Ag4GaTe5 (#87) by r2SCAN+rVV10 => energy above hull 74 meV/atom, cohesive energy 2.91 eV/atom, states at Fermi level 0.48 per eV per atom, unenhanced Sommerfeld coefficient 11.4 mJ/(mol K²), density 7.78 g/cm³, formation energy with spin-orbit coupling -0.083 eV/atom
Y2B3C (Pmm2) by r2SCAN => energy above hull 123 meV/atom, cohesive energy 6.25 eV/atom, states at Fermi level 0.22 per eV per atom, unenhanced Sommerfeld coefficient 3.06 mJ/(mol K²), density 5.42 g/cm³
Ca2MgRh4Sb3 (#115) by r2SCAN => energy above hull 50 meV/atom, cohesive energy 4.29 eV/atom, states at Fermi level 0.57 per eV per atom, unenhanced Sommerfeld coefficient 13.4 mJ/(mol K²), density 7.12 g/cm³, formation energy with spin-orbit coupling -0.758 eV/atom
CrMoV6 (#65) by r2SCAN => energy above hull 35 meV/atom, cohesive energy 4.66 eV/atom, states at Fermi level 1.16 per eV per atom, unenhanced Sommerfeld coefficient 21.92 mJ/(mol K²), density 7.03 g/cm³
MgNi6Sc5 (#71) by r2SCAN => energy above hull 20 meV/atom, cohesive energy 4.56 eV/atom, states at Fermi level 0.60 per eV per atom, unenhanced Sommerfeld coefficient 17.0 mJ/(mol K²), density 5.43 g/cm³
AlZnZr6 (#123) by r2SCAN => energy above hull 11 meV/atom, cohesive energy 5.12 eV/atom, states at Fermi level 0.88 per eV per atom, unenhanced Sommerfeld coefficient 16.64 mJ/(mol K²), density 6.41 g/cm³
MnRu3Ti4 (#123) by r2SCAN => energy above hull 5 meV/atom, cohesive energy 5.77 eV/atom, states at Fermi level 0.33 per eV per atom, unenhanced Sommerfeld coefficient 6.16 mJ/(mol K²), density 7.94 g/cm³
PdTi2Zr (#123) by r2SCAN => energy above hull 81 meV/atom, cohesive energy 5.06 eV/atom, states at Fermi level 0.94 per eV per atom, unenhanced Sommerfeld coefficient 8.88 mJ/(mol K²), density 6.88 g/cm³
Cu2V (#139) by r2SCAN => energy above hull 58 meV/atom, cohesive energy 4.10 eV/atom, states at Fermi level 0.63 per eV per atom, unenhanced Sommerfeld coefficient 4.44 mJ/(mol K²), density 8.03 g/cm³
LaNi4Zn (#187) by r2SCAN => energy above hull 18 meV/atom, cohesive energy 4.29 eV/atom, states at Fermi level 0.67 per eV per atom, unenhanced Sommerfeld coefficient 9.54 mJ/(mol K²), density 8.36 g/cm³
BaPb2As2 (R-3m) by r2SCAN+rVV10 => energy above hull 0.0 meV/atom, cohesive energy 3.61 eV/atom, states at Fermi level 0.004 per eV per atom, unenhanced Sommerfeld coefficient 0.040 mJ/(mol K²), density 7.36 g/cm³, formation energy with spin-orbit coupling -0.662 eV/atom
BrEuO (#129) by r2SCAN+rVV10 => energy above hull 0.0 meV/atom, cohesive energy 4.99 eV/atom, states at Fermi level 0.25 per eV per atom, unenhanced Sommerfeld coefficient 1.77 mJ/(mol K²), density 6.71 g/cm³ [experiment: density = 6.67 g/cm³]
C3ZnZr4 (#194) by r2SCAN => energy above hull 51 meV/atom, cohesive energy 6.70 eV/atom, states at Fermi level 0.32 per eV per atom, unenhanced Sommerfeld coefficient 6.00 mJ/(mol K²), density 6.40 g/cm³
Ca2Cu3Ga4Rh (#115) by r2SCAN => energy above hull 21 meV/atom, cohesive energy 3.71 eV/atom, states at Fermi level 0.39 per eV per atom, unenhanced Sommerfeld coefficient 9.2 mJ/(mol K²), density 6.25 g/cm³
Cu2GeInTe4 (#121) by r2SCAN+rVV10 => energy above hull 75 meV/atom, cohesive energy 3.27 eV/atom, states at Fermi level 0.48 per eV per atom, unenhanced Sommerfeld coefficient 8.96 mJ/(mol K²), density 5.84 g/cm³, formation energy with spin-orbit coupling -0.136 eV/atom
CuFe4Ni7 (#2) by r2SCAN => energy above hull 78 meV/atom, cohesive energy 4.62 eV/atom, states at Fermi level 0.71 per eV per atom, unenhanced Sommerfeld coefficient 20.2 mJ/(mol K²), density 8.72 g/cm³
FeRh2V3 (#65) by r2SCAN => energy above hull 136 meV/atom, cohesive energy 5.14 eV/atom, states at Fermi level 0.95 per eV per atom, unenhanced Sommerfeld coefficient 13.38 mJ/(mol K²), density 8.58 g/cm³
Au6CaY5 (#65) by r2SCAN => energy above hull 35 meV/atom, cohesive energy 4.51 eV/atom, states at Fermi level 0.54 per eV per atom, unenhanced Sommerfeld coefficient 15.4 mJ/(mol K²), density 9.99 g/cm³, formation energy with spin-orbit coupling -0.933 eV/atom
Si3Y5 (#140) by r2SCAN => energy above hull 73 meV/atom, cohesive energy 5.04 eV/atom, states at Fermi level 0.64 per eV per atom, unenhanced Sommerfeld coefficient 12.00 mJ/(mol K²), density 4.52 g/cm³ [experiment: Si3Y5 (P63/mcm): Sommerfeld coefficient = 22.16 mJ/(mol K²) (low-temperature specific heat), density = 4.514 g/cm³ (X-ray)]
Ge2Nb2Ti (#127) by r2SCAN => energy above hull 21 meV/atom, cohesive energy 5.67 eV/atom, states at Fermi level 0.27 per eV per atom, unenhanced Sommerfeld coefficient 3.20 mJ/(mol K²), density 7.67 g/cm³
AuCoZn2 (#123) by r2SCAN => energy above hull 53 meV/atom, cohesive energy 2.87 eV/atom, states at Fermi level 0.30 per eV per atom, unenhanced Sommerfeld coefficient 2.84 mJ/(mol K²), density 11.66 g/cm³, formation energy with spin-orbit coupling -0.100 eV/atom
Pd3Sc2Zn (#164) by r2SCAN => energy above hull 19 meV/atom, cohesive energy 4.46 eV/atom, states at Fermi level 0.47 per eV per atom, unenhanced Sommerfeld coefficient 6.60 mJ/(mol K²), density 7.97 g/cm³
In5MnSc (#123) by r2SCAN => energy above hull 5 meV/atom, cohesive energy 2.99 eV/atom, states at Fermi level 0.41 per eV per atom, unenhanced Sommerfeld coefficient 6.79 mJ/(mol K²), density 7.07 g/cm³
SrCu11 (I41/amd) by r2SCAN => energy above hull 22 meV/atom, cohesive energy 3.73 eV/atom, states at Fermi level 0.31 per eV per atom, unenhanced Sommerfeld coefficient 8.9 mJ/(mol K²), density 7.97 g/cm³
FIn (#62) by r2SCAN+rVV10 => energy above hull 69 meV/atom, cohesive energy 3.59 eV/atom, states at Fermi level 0.07 per eV per atom, unenhanced Sommerfeld coefficient 0.34 mJ/(mol K²), density 5.88 g/cm³
AlCo4Fe3 (#123) by r2SCAN => energy above hull 0.0 meV/atom, cohesive energy 4.87 eV/atom, states at Fermi level 0.18 per eV per atom, unenhanced Sommerfeld coefficient 3.36 mJ/(mol K²), density 7.81 g/cm³
Mg5Au4Zn (P4/mmm) by r2SCAN => energy above hull 23 meV/atom, cohesive energy 2.88 eV/atom, states at Fermi level 0.26 per eV per atom, unenhanced Sommerfeld coefficient 6.2 mJ/(mol K²), density 9.27 g/cm³, formation energy with spin-orbit coupling -0.513 eV/atom
Pd2InGa2 (P-3m1) by r2SCAN => energy above hull 54 meV/atom, cohesive energy 3.75 eV/atom, states at Fermi level 0.28 per eV per atom, unenhanced Sommerfeld coefficient 3.25 mJ/(mol K²), density 8.73 g/cm³
CaCu3Si2 (#12) by r2SCAN => energy above hull 57 meV/atom, cohesive energy 4.15 eV/atom, states at Fermi level 0.42 per eV per atom, unenhanced Sommerfeld coefficient 5.94 mJ/(mol K²), density 5.07 g/cm³
C3Hf4Sn (#194) by r2SCAN => energy above hull 0.0 meV/atom, cohesive energy 7.43 eV/atom, states at Fermi level 0.27 per eV per atom, unenhanced Sommerfeld coefficient 5.12 mJ/(mol K²), density 12.09 g/cm³, formation energy with spin-orbit coupling -0.983 eV/atom
C8Re3U5 (#127) by r2SCAN => energy above hull 0.0 meV/atom, cohesive energy 7.22 eV/atom, states at Fermi level 0.60 per eV per atom, unenhanced Sommerfeld coefficient 22.6 mJ/(mol K²), density 14.34 g/cm³, formation energy with spin-orbit coupling -0.334 eV/atom
Ca3BiTe4 (I4/mmm) by r2SCAN+rVV10 => energy above hull 84 meV/atom, cohesive energy 3.82 eV/atom, states at Fermi level 0.10 per eV per atom, unenhanced Sommerfeld coefficient 1.84 mJ/(mol K²), density 5.33 g/cm³, formation energy with spin-orbit coupling -1.430 eV/atom